DFT results

compound & space group & system & functional & result \\
\hline
Fe$_4$NiTe$_4$ & I4/m, No. 87 & - & r2SCAN meta-GGA & maximum local moment m$_{max}$ 3.01 Bohr magnetons; magnetization 0.00 T; abs(P(E$_F$)) 0.00 %; energy by which FM order is favored over the best competing order -88 meV per magnetic atom \\
C$_2$H$_5$LiS & P2$_1$/c, No. 14 & electron transport & HSE06 + SOC & 300 K Seebeck coefficient when doped to 1e+18 carriers per cubic centimeter -482 uV/K; 300 K Seebeck coefficient when doped to 1e+19 carriers per cubic centimeter -287 uV/K; 300 K Seebeck coefficient when doped to 1e+20 carriers per cubic centimeter -117 uV/K \\
Zr3RhIr2Zn3 & P-62m & - & r2SCAN meta-GGA & ρλ figure of merit along the worst transport axis 16.5 ×10⁻¹⁶ Ω m² \\
Al$_3$Pt$_4$ScLa$_2$ & P-4m2, No. 115 & - & r2SCAN meta-GGA & bulk modulus K 114 GPa \\
PbMg8Be7Te16 & I-4 & - & HSEsol & calculated E$_{gap}$ 1.51 eV \\
Bi$_4$Au$_3$La$_3$ & I-43d, No. 220 & holes in the valence band & HSE06 + SOC & 300 K Seebeck coefficient when doped to 1e+18 carriers per cubic centimeter 596 uV/K; 300 K Seebeck coefficient when doped to 1e+19 carriers per cubic centimeter 399 uV/K; 300 K Seebeck coefficient when doped to 1e+20 carriers per cubic centimeter 214 uV/K; 300 K Seebeck coefficient when doped to 1e+21 carriers per cubic centimeter 69 uV/K \\
mullite-type Mn$_2$BiO$_5$ & - & - & LAK & ΔH$_f$ -1.90 eV atom⁻¹ \\
BaAu2As2 & P21/m & - & r2SCAN meta-GGA & second-order elastic constant C$_{11}$ 91.0 GPa; second-order elastic constant C$_{12}$ 72.5 GPa; second-order elastic constant C$_{13}$ 57.9 GPa; second-order elastic constant C$_{22}$ 103 GPa; second-order elastic constant C$_{23}$ 64.0 GPa; second-order elastic constant C$_{33}$ 102 GPa \\